La₂MgGeO₆ (R-3) was studied in DFT (r2SCAN), where its Mg quadrupolar coupling constant C_Q (absolute value) equals 1.33 MHz, its Mg NQR frequency ν_NQR (highest line) equals 0.398 MHz, its EFG V_zz (Ge) equals 0.38 ×10²¹ V/m², its EFG asymmetry parameter η at the Ge site equals 0.00, its Ge quadrupolar coupling constant C_Q (absolute value) equals 1.82 MHz and its Ge NQR frequency ν_NQR (highest line) equals 0.303 MHz.

LaTaB₄ (P6/mmm) was studied in DFT (r2SCAN), where its volume per atom equals 11 Å³ per atom.

RbC2N2I3 (Pmmn) was studied in r2SCAN+rVV10, where its formation energy from the elements equals 0.0 eV/atom.

Within PET-OMAD-S (machine-learned potential), YBS3 (C2/m) is found to have a bulk modulus B of 77 GPa.

MnFeCo₄Ga₂ (R3m) (R3m ordering, 50% unlike pairs) was studied in DFT (PBEsol), where its calculated bandgap energy equals 0.0 eV.

Within SG4, the (010) surface of La₂PtGa (P2₁/m) (6.5 Å slab) (remark: doubtful: it includes the strain energy of another functional's geometry) is found to have a γ_surf of 1.1 J/m^2.

Within DFT (r2SCAN), ScHf₂Zr₈ (P-1) is found to have a formation energy from the elements of 0.1 eV/atom.

Within r2SCAN shifted to the HSE06 gap, LiBaSmS3 (Pnma) is found to have a RI (long-wavelength limit) of 2.26, a high-frequency dielectric constant ε_∞ of 5.09, an index of refraction at 589 nm of 2.37, a double refraction at long wavelengths of 0.070, a Δn at 589 nm of 0.090 and a photon energy at which the direct absorption coefficient reaches 1 μm⁻¹ of 3.17 eV.

The (010) surface of Y₂Al (Pnma) (10.1 Å slab) was studied in DFT (PBEsol), where its γ_surf equals 1.2 J/m^2.

Sc₂CuAl (P4/mmm) was studied in DFT (r2SCAN), where its volume per atom equals 18 Å³ per atom.

BaCaBiH (P4/nmm) was studied in r2SCAN+rVV10, where its electron effective mass for density of states calculations equals 0.98 m_0, its electron effective density of states (Nc) at 300 K equals 2.4e+19 cm⁻³, its energy of the next conduction band above the lowest one equals 0.00 eV, its hole mass equals 1.3 m_0, its m_h* (DOS) equals 4.3 m_0 and its effective DOS N_v (T = 300 K) equals 2.3e+20 cm⁻³.

Within DFT (r2SCAN), Hf₃Co₂Ga₄ (P-6) is found to have a plasma frequency ω_p of 2.02 eV, a Fermi velocity v_F (rms) of 2.67 ×10⁵ m/s, an electrical resistivity times electron MFP of 35.0 ×10⁻¹⁶ Ω m², a lowest free-carrier plasma energy of 1.99 eV, a max. plasma freq. of 2.04 eV and a ρ × λ (best axis) of 31.4 ×10⁻¹⁶ Ω m².